Calculated properties

tetragonal Hf₅Mn₄Cu in P4/mmm, tetragonal; r²SCAN (remark: other calculations of this phase find no net moment); total magnetic moment: 2.17 μB per formula unit
NaNbSiO5 in P21/c; r²SCAN; total magnetic moment: 0.00 μB per formula unit
RbZnSb in P4/nmm; r²SCAN; total magnetic moment: 0.00 μB per formula unit
orthorhombic Sr₂Cu₃O₅ in Cmmm, orthorhombic; r²SCAN; total magnetic moment: 0.00 μB per formula unit